Calculations on vanadium oxytrifluoride (space group #8) with r2SCAN+rVV10 yield a volume of the unit cell (40 atoms) of 482.8 Å³.